formula, space group, theory, remark, magnetic moment [μB per formula unit]
gallium(III) phosphide, -, DFT-r2SCAN, -, 0.00
SrPdF4, I4/mcm, DFT-r2SCAN, -, 0.00
MoCo3, Pmmn, DFT (LDA), another spin order may be lower, 0.92
Hg3SnF6, R-3, DFT-r2SCAN, -, 0.00
VIrO4, I4_1md, DFT-r2SCAN, other calculations of this phase find no net moment, 1.85
Tm2O2S, P-3m1, DFT-r2SCAN, 4f moments left out, 0.00
Be2Sn2AsP3, C2, HSEsol, -, 0.00
ReOs3B4, P-6m2, DFT-r2SCAN, -, 0.00
W7Co, Im-3m, DFT-PBEsol, another spin order may be lower, 1.45
Mg5Sn2, Ibam, DFT-r2SCAN, -, 0.00
Cd4OS3, I-42m, DFT-r2SCAN, -, 0.00
Ca2La2Re2O9, P321, DFT-HSE06, -, 0.00
MnAu2, I4/mmm, DFT (LDA), -, 3.97
VFeCoBe, P4_2/mmc, DFT-r2SCAN, the magnetic order is undecided, 0.00
Pb4TiRuO8, Cmmm, DFT-r2SCAN, another spin order may be lower, 2.00
CrRh3, Pm-3m, DFT (LDA), other calculations of this phase find no net moment, 1.18